Within r2SCAN, for the best-conducting or the mean polarisation, La8Pt3Te5 [R-3m] (remark: above a zero of ε1 at 1.22 eV that is too damped to count) is found to have a lowest plasmon resonance energy (max-conductivity or avg. polarization) of 12.90 eV.
Within r2SCAN+rVV10, for the best-conducting or the mean polarisation, Ca2Sc6S9 [P-31m] is found to have a lowest plasmon resonance energy (max-conductivity or avg. polarization) of 1.91 eV.
Zr7N8 [P-1] was studied in r2SCAN, for the best-conducting or the mean polarisation, where its lowest plasmon resonance energy (max-conductivity or avg. polarization) equals 2.36 eV.
ordered Sr₀.₅Ca₁.₅Cd [No. 191] was studied in r2SCAN, for the best-conducting or the mean polarisation, where its lowest plasmon resonance energy (max-conductivity or avg. polarization) equals 3.58 eV.
HfTiZnN [P63mc] was studied in r2SCAN, for the best-conducting or the mean polarisation (remark: above a zero of ε1 at 0.69 eV that is too damped to count), where its lowest plasmon resonance energy (max-conductivity or avg. polarization) equals 6.78 eV.
TmTaSi [No. 129] was studied in r2SCAN, for the best-conducting or the mean polarisation (remark: above a zero of ε1 at 1.02 eV that is too damped to count), where its lowest plasmon resonance energy (max-conductivity or avg. polarization) equals 17.20 eV.
Within r2SCAN+rVV10, for the best-conducting or the mean polarisation, InSn4Sb7 [P21/m] (remark: above a zero of ε1 at 0.45 eV that is too damped to count) is found to have a lowest plasmon resonance energy (max-conductivity or avg. polarization) of 14.60 eV.
Ti5Ge3 [P63/mcm] was studied in r2SCAN, for the best-conducting or the mean polarisation (remark: above a zero of ε1 at 0.97 eV that is too damped to count), where its lowest plasmon resonance energy (max-conductivity or avg. polarization) equals 18.46 eV.
V₂Mn₃Ga [No. 164] was studied in r2SCAN, for the best-conducting or the mean polarisation (remark: above a zero of ε1 at 0.88 eV that is too damped to count), where its lowest plasmon resonance energy (max-conductivity or avg. polarization) equals 15.88 eV.
Pr₂Tb₃Ga₄ [No. 14] was studied in r2SCAN+rVV10, for the best-conducting or the mean polarisation (remark: above a zero of ε1 at 0.18 eV that is too damped to count), where its lowest plasmon resonance energy (max-conductivity or avg. polarization) equals 13.21 eV.
Within r2SCAN+rVV10, for the best-conducting or the mean polarisation, Sc₂NiSi [No. 11] (remark: above a zero of ε1 at 2.19 eV that is too damped to count) is found to have a lowest plasmon resonance energy (max-conductivity or avg. polarization) of 15.25 eV.